DFT results

* CuAu-ordered Ga2SbAs (P-4m2): PBEsol (remark: doubtful) conventional cell volume 102.3 Å³, number of atoms in the cell 4
* LuAg2GaO4 (C2/m): SevenNet-0 (machine-learned potential) volume of the unit cell 227.6 Å³, number of formula units Z 2